At the r2SCAN meta-GGA level, LaCu2Al10 (space group Fmmm) shows a magnitude of the Cu quadrupole coupling constant of 9.77 MHz and a position of the highest-frequency peak in the copper NQR spectrum of 4.90 MHz. At the r2SCAN meta-GGA level, BaMg2RhZn (space group P4/mmm) shows a magnitude of the Zn quadrupole coupling constant of 33.6 MHz and a position of the highest-frequency peak in the zinc NQR spectrum of 10.1 MHz. At the r2SCAN+U level, ZnVMoO4 (space group C2/c) shows a magnitude of the V quadrupole coupling constant of 9.32 MHz, a position of the highest-frequency peak in the vanadium NQR spectrum of 1.97 MHz, a principal EFG component V_zz at the Mo site of 1.69 ×10²¹ V/m², a η_Q(Mo) of 0.45, a magnitude of the Mo quadrupole coupling constant of 0.901 MHz and a position of the highest-frequency peak in the molybdenum NQR spectrum of 0.261 MHz. According to r2SCAN meta-GGA, CuCrHfSe4 (space group Imma) has a magnitude of the Cr quadrupole coupling constant of 3.77 MHz, a position of the highest-frequency peak in the chromium NQR spectrum of 2.06 MHz, a principal EFG component V_zz at the Hf site of 4.44 ×10²¹ V/m², a η_Q(Hf) of 0.13, a magnitude of the Hf quadrupole coupling constant of 362 MHz and a position of the highest-frequency peak in the hafnium NQR spectrum of 77.4 MHz. According to r2SCAN+rVV10, CrAsTe4 (space group P2/m) has a magnitude of the As quadrupole coupling constant of 20.3 MHz and a position of the highest-frequency peak in the arsenic NQR spectrum of 10.3 MHz. At the r2SCAN+rVV10 level, Rb3La3HfS8 (space group R-3m) shows a magnitude of the La quadrupole coupling constant of 47.6 MHz, a position of the highest-frequency peak in the lanthanum NQR spectrum of 10.2 MHz, a principal EFG component V_zz at the Hf site of 2.85 ×10²¹ V/m², a η_Q(Hf) of 0.00, a magnitude of the Hf quadrupole coupling constant of 232 MHz and a position of the highest-frequency peak in the hafnium NQR spectrum of 49.7 MHz. At the r2SCAN+U level, NaNi(SO4)F·2H2O (space group P21/m) shows a magnitude of the Ni quadrupole coupling constant of 6.84 MHz, a position of the highest-frequency peak in the nickel NQR spectrum of 3.51 MHz, a principal EFG component V_zz at the S site of -1.90 ×10²¹ V/m², a η_Q(S) of 0.30, a magnitude of the S quadrupole coupling constant of 3.19 MHz and a position of the highest-frequency peak in the sulfur NQR spectrum of 1.62 MHz. According to r2SCAN meta-GGA, LaMnGe2 (space group P21/m) has a magnitude of the Mn quadrupole coupling constant of 10.1 MHz and a position of the highest-frequency peak in the manganese NQR spectrum of 2.84 MHz. According to r2SCAN meta-GGA, SrZrP2 (space group R-3m) has a magnitude of the Zr quadrupole coupling constant of 6.80 MHz, a position of the highest-frequency peak in the zirconium NQR spectrum of 2.04 MHz, a principal EFG component V_zz at the P site of -0.58 ×10²¹ V/m² and a η_Q(P) of 0.00. According to r2SCAN meta-GGA, LaSc2Ge4 (space group Immm) has a magnitude of the Sc quadrupole coupling constant of 0.469 MHz and a position of the highest-frequency peak in the scandium NQR spectrum of 0.100 MHz. At the r2SCAN meta-GGA level, RbBa(CO3)F (space group P-6m2) shows a magnitude of the Ba quadrupole coupling constant of 1.05 MHz, a position of the highest-frequency peak in the barium NQR spectrum of 0.527 MHz, a principal EFG component V_zz at the C site of 3.17 ×10²¹ V/m², a η_Q(C) of 0.00, a principal EFG component V_zz at the O site of -11.6 ×10²¹ V/m² and a η_Q(O) of 0.98. According to r2SCAN meta-GGA, ScAg3Zn4 (space group P4/mmm) has a magnitude of the Zn quadrupole coupling constant of 2.79 MHz and a position of the highest-frequency peak in the zinc NQR spectrum of 0.813 MHz. At the r2SCAN meta-GGA level, Ti2Ir2PdCuAl2 (space group P-4m2) shows a magnitude of the Pd quadrupole coupling constant of 9.72 MHz, a position of the highest-frequency peak in the palladium NQR spectrum of 2.92 MHz, a principal EFG component V_zz at the Cu site of -0.80 ×10²¹ V/m², a η_Q(Cu) of 0.00, a magnitude of the Cu quadrupole coupling constant of 4.26 MHz and a position of the highest-frequency peak in the copper NQR spectrum of 2.13 MHz. At the r2SCAN meta-GGA level, KNa2Ag3P2 (space group R-3m) shows a magnitude of the Na quadrupole coupling constant of 0.488 MHz, a position of the highest-frequency peak in the sodium NQR spectrum of 0.244 MHz, a principal EFG component V_zz at the Ag site of -19.5 ×10²¹ V/m², a η_Q(Ag) of 0.07, a principal EFG component V_zz at the P site of 0.42 ×10²¹ V/m² and a η_Q(P) of 0.00. At the r2SCAN meta-GGA level, Sr3Ir4Ge4 (space group I-43m) shows a magnitude of the Ge quadrupole coupling constant of 53.7 MHz and a position of the highest-frequency peak in the germanium NQR spectrum of 8.95 MHz. According to r2SCAN meta-GGA, Zr3Pd3ZnIn2 (space group Amm2) has a magnitude of the In quadrupole coupling constant of 127 MHz and a position of the highest-frequency peak in the indium NQR spectrum of 20.3 MHz. According to r2SCAN meta-GGA, ordered Hf0.5Ti0.5O2 (space group Cmmm) has a magnitude of the Ti quadrupole coupling constant of 22.4 MHz and a position of the highest-frequency peak in the titanium NQR spectrum of 4.80 MHz. At the r2SCAN+rVV10 level, MgGe2Te3 (space group Immm) shows a magnitude of the Ge quadrupole coupling constant of 9.37 MHz and a position of the highest-frequency peak in the germanium NQR spectrum of 1.55 MHz. According to r2SCAN meta-GGA, SrRuSi3 (space group I4mm) has a magnitude of the Ru quadrupole coupling constant of 19.6 MHz and a position of the highest-frequency peak in the ruthenium NQR spectrum of 5.88 MHz. At the r2SCAN meta-GGA level, MgCo6SbAs3 (space group P-6m2) shows a magnitude of the Sb quadrupole coupling constant of 44.3 MHz, a position of the highest-frequency peak in the antimony NQR spectrum of 13.3 MHz, a principal EFG component V_zz at the As site of -9.70 ×10²¹ V/m², a η_Q(As) of 0.23, a magnitude of the As quadrupole coupling constant of 72.9 MHz and a position of the highest-frequency peak in the arsenic NQR spectrum of 36.8 MHz. At the r2SCAN+U+rVV10 level, Cs2CuMnI6 (space group I4/mmm) shows a magnitude of the Cu quadrupole coupling constant of 26.5 MHz, a position of the highest-frequency peak in the copper NQR spectrum of 13.3 MHz, a principal EFG component V_zz at the Mn site of -5.68 ×10²¹ V/m², a η_Q(Mn) of 0.00, a magnitude of the Mn quadrupole coupling constant of 45.3 MHz and a position of the highest-frequency peak in the manganese NQR spectrum of 13.6 MHz. According to r2SCAN meta-GGA, LiMgPO4 (space group Pnma) has a magnitude of the Mg quadrupole coupling constant of 5.50 MHz, a position of the highest-frequency peak in the magnesium NQR spectrum of 1.64 MHz, a principal EFG component V_zz at the P site of -1.45 ×10²¹ V/m² and a η_Q(P) of 0.52. According to r2SCAN meta-GGA, VCoPd (space group C2/m) has a magnitude of the Co quadrupole coupling constant of 10.4 MHz, a position of the highest-frequency peak in the cobalt NQR spectrum of 2.13 MHz, a principal EFG component V_zz at the Pd site of 1.57 ×10²¹ V/m², a η_Q(Pd) of 0.71, a magnitude of the Pd quadrupole coupling constant of 25.0 MHz and a position of the highest-frequency peak in the palladium NQR spectrum of 6.95 MHz. According to r2SCAN meta-GGA, CrGeON (space group Pmc21) has a magnitude of the Ge quadrupole coupling constant of 67.2 MHz, a position of the highest-frequency peak in the germanium NQR spectrum of 11.2 MHz, a principal EFG component V_zz at the O site of -7.93 ×10²¹ V/m², a η_Q(O) of 1, a magnitude of the O quadrupole coupling constant of 4.91 MHz and a position of the highest-frequency peak in the oxygen NQR spectrum of 1.30 MHz. According to r2SCAN meta-GGA, Y3NiIn3Ge2 (space group P-62m) has a magnitude of the Ge quadrupole coupling constant of 51.4 MHz and a position of the highest-frequency peak in the germanium NQR spectrum of 8.57 MHz. At the r2SCAN+rVV10 level, Cs2LiInAs2 (space group Ibam) shows a magnitude of the Li quadrupole coupling constant of 0.090 MHz, a position of the highest-frequency peak in the lithium NQR spectrum of 0.048 MHz, a principal EFG component V_zz at the In site of -1.75 ×10²¹ V/m², a η_Q(In) of 0.54, a magnitude of the In quadrupole coupling constant of 32.7 MHz and a position of the highest-frequency peak in the indium NQR spectrum of 5.33 MHz. At the r2SCAN meta-GGA level, GaTi2S4 (space group Fd-3m) shows a magnitude of the Ti quadrupole coupling constant of 11.1 MHz, a position of the highest-frequency peak in the titanium NQR spectrum of 2.37 MHz, a principal EFG component V_zz at the S site of 8.64 ×10²¹ V/m², a η_Q(S) of 0.00, a magnitude of the S quadrupole coupling constant of 14.5 MHz and a position of the highest-frequency peak in the sulfur NQR spectrum of 7.25 MHz. According to r2SCAN meta-GGA, Ni8In2Sb (space group C2/m) has a magnitude of the Sb quadrupole coupling constant of 65.0 MHz and a position of the highest-frequency peak in the antimony NQR spectrum of 18.9 MHz. According to r2SCAN meta-GGA, MgNi2Ge2 (space group I4/mmm) has a magnitude of the Ni quadrupole coupling constant of 1.70 MHz, a position of the highest-frequency peak in the nickel NQR spectrum of 0.848 MHz, a principal EFG component V_zz at the Ge site of 1.37 ×10²¹ V/m², a η_Q(Ge) of 0.00, a magnitude of the Ge quadrupole coupling constant of 6.50 MHz and a position of the highest-frequency peak in the germanium NQR spectrum of 1.08 MHz. At the r2SCAN+U level, Cu2OF2 (space group Ibam) shows a magnitude of the O quadrupole coupling constant of 2.34 MHz, a position of the highest-frequency peak in the oxygen NQR spectrum of 0.670 MHz, a principal EFG component V_zz at the F site of 5.96 ×10²¹ V/m² and a η_Q(F) of 0.23. According to r2SCAN meta-GGA, BaLaSi2 (space group Cmcm) has a magnitude of the La quadrupole coupling constant of 52.3 MHz, a position of the highest-frequency peak in the lanthanum NQR spectrum of 11.2 MHz, a principal EFG component V_zz at the Si site of 2.72 ×10²¹ V/m² and a η_Q(Si) of 0.74. At the r2SCAN meta-GGA level, YRhIrGe2 (space group I-4m2) shows a magnitude of the Ge quadrupole coupling constant of 16.1 MHz and a position of the highest-frequency peak in the germanium NQR spectrum of 2.65 MHz.